Calculated properties

When Ag2 Bi2 Na1 Rb3 (Pm, No. 6) is calculated with r2SCAN shifted to the HSE06 gap + SOC, the refractive index at long wavelengths is 3.00, the electronic permittivity is 8.99, the refractive index at 589 nm is 3.67, the birefringence at long wavelengths is 0.573, the birefringence at 589 nm is 1.315 and the onset of direct absorption at 1 per μm is 1.19 eV.
When Au1 In1 Sr1 (Pnma, No. 62) is calculated with r²SCAN, the mean on site force constant (Sr) is 59 N/m, the mean on site force constant (Au) is 58 N/m and the mean on site force constant (In) is 74 N/m.
When Cs2CePu2Se6 (C2/m) is calculated with r2SCAN+rVV10, the calculated least direct gap is 0.34 eV and the calculated band gap with spin-orbit coupling is 0.13 eV.
When Mn2Pd6B (P4/mmm) is calculated with r²SCAN, the field gradient Vzz (Mn) is -0.09 ×10²¹ V/m², the field gradient's asymmetry (Mn) is 0.00, the quadrupole coupling size (Mn) is 0.680 MHz, the highest NQR line (Mn) is 0.204 MHz, the field gradient Vzz (B) is -0.31 ×10²¹ V/m² and the field gradient's asymmetry (B) is 0.00.